First-principles data

Cd2C (Fm-3m) by MACE-MPA-0 (machine-learned potential) -> unit cell volume (Z = 4) 208.5 Å³
MoV6 (R-3) by r²SCAN -> unit-cell volume (hexagonal axes, 21 atoms) 285.0 Å³